Calculations on triclinic Au5S4Sc (space group P-1, #2) with r2SCAN yield a cell volume V of 211.3 Å³, a number of formula units Z of 1 and a volume per atom of 21.13 Å³.

With PBEsol, we obtain for GeSSe (space group Cc) a cell volume V of 303.3 Å³, a number of atoms in the cell of 12 and a volume per atom of 25.27 Å³.

With vdW-DF-C09, we obtain for BiSbTe4 (space group C2/m) a cell volume V of 388.5 Å³ and a number of atoms in the cell of 12.

Calculations on monoclinic CrSn4Ti2 (space group C2/m, #12) with r2SCAN yield a cell volume V of 315.7 Å³ and a number of atoms in the cell of 14.